First-principles data

Calculations on CrVMoO7 (space group No. 2) with a test of r2SCAN+U's magnetic order (no splitting calculated) yield a mean altermagnetic splitting in HSE06 of 0.000 eV. With a study of an altermagnet's splitting in HSE06 (with r2SCAN's k-mesh correction), we obtain for HgMn2O4 (space group No. 141) (remark: from a coarse k-mesh) a mean altermagnetic splitting in HSE06 of 0.081 eV. With a test of r2SCAN+rVV10's magnetic order (no splitting calculated), we obtain for BaVS3 (space group Cmc21) a mean altermagnetic splitting in HSE06 of 0.000 eV. With a study of an altermagnet's splitting in HSE06 (with r2SCAN+U's k-mesh correction), we obtain for AgPdCrF6 (space group No. 102) a mean altermagnetic splitting in HSE06 of 0.023 eV.